Calculated properties

BiSbS3 [R3m] / PBE+D3(BJ) / volume of the conventional unit cell (hexagonal axes): 367.8 Å³ / number of formula units Z: 3 / volume per atom: 24.52 Å³
YAuCuSi2 [I-4m2] / MS2 / unit cell volume: 168.1 Å³ / number of atoms in the cell: 10
CoNi2Cu [I-4m2] / PBEsol / cell volume V (8 atoms): 84.87 Å³
B2 PdCu [Pm-3m] / r2SCAN / unit cell volume (Z = 1): 26.56 Å³